compound	space group	system	theory	remark	result	lab value
RhCo3Al4	P4/mmm	-	MACE-MPA-0 (machine-learned potential)	-	volume 12.1 Å³ per atom	-
Mo4Ir3Pt	Fmm2	-	DFT-r2SCAN	-	electron-phonon coupling constant λ 0.426; electrons' mean free path at 300 K 8.130 nm	-
YLuNb2O8	I-4	-	DFT-HSE06	doubtful: the cell and its end members may not have kept one structure	energy of mixing from YNbO4 and LuNbO4 in the I41/a structure 0.548 meV/atom	-
K2NaIn3I6	C2/m	-	r²SCAN+rVV10	-	energy above hull 48 meV/atom; cohesive energy 2.66 eV/atom; density 4.12 g/cm³; formation energy with spin-orbit coupling -1.007 eV/atom	-
Sn5Se5S	C2/m	-	HSE12s	-	density of states within about 0.4 eV of the Fermi level 0.348 states/eV per atom	-
hexagonal GaTe	P63/mmc	-	r²SCAN+rVV10	-	highest phonon frequency 288 cm-1; mean phonon frequency 135 cm-1; Debye temperature of the mean phonon frequency 259 K; widest phonon gap 75 cm-1; zero point energy 25.1 meV/atom; isochoric specific heat at 298 K 0.242 J/(g K)	GaTe (monoclinic, C2/m): Debye temperature = 158 K
ZrCo4Sn6	I-42m	-	DFT-r2SCAN	-	log moment slope with log volume 3.28; hydrostatic bulk modulus 118 GPa	-
Cs2KSbF6	Fm-3m	-	HSE06+BSE	-	binding energy of the lowest direct exciton 1.524 eV; energy of the lowest bright exciton 3.981 eV; refractive index at 589 nm with excitons 1.718	-
barium tungstate-II	-	Y on the Ba site (Y(Ba)), at (0.5, 0.56, 0.85) on a 4e lattice site	DFT-HSE06	further charges may be stable	transition level above valence band (+1/0) 4.35 eV; transition level below conduction band (+1/0) 0.79 eV	-
K(HF)(H2PO4)	P21/c	-	DFT-r2SCAN	-	field gradient Vzz (F) 15.9 ×10²¹ V/m²; field gradient's asymmetry (F) 0.04	-
Na2BeSe2	Ibam	-	DFT-r2SCAN	without LO-TO splitting	highest zone-center phonon 501 cm⁻¹	-
Ti2CSi	Pmc2_1	-	DFT-PBEsol	doubtful	electron-phonon coupling constant λ 0.135; electrons' mean free path at 300 K 13.29 nm	-
trinickel diarsenide	Ibam	-	DFT-r2SCAN	-	reflectance (450 nm) 58 %; reflectance (550 nm) 59 %; reflectance (633 nm) 59 %; reflectance (650 nm) 61 %	-
YScSi2	Amm2	-	SevenNet-0 (machine-learned potential)	-	lowest optical phonon at the zone centre (negative if imaginary) 113.0 cm⁻¹	-
alpha-pentatantalum trisilicide(001) surface	-	outermost layer a half layer of Si, subsurface 2 Ta	DFT-r2SCAN	-	tensile surface stress averaged over directions 0.6 N/m	-
MnSn3Br6Cl2	C2/m	-	r²SCAN+U+rVV10	-	mean Bader charge (Mn) 1.36 e; mean Bader charge (Sn) 1.26 e; mean Bader charge (Br) -0.63 e; mean Bader charge (Cl) -0.69 e	-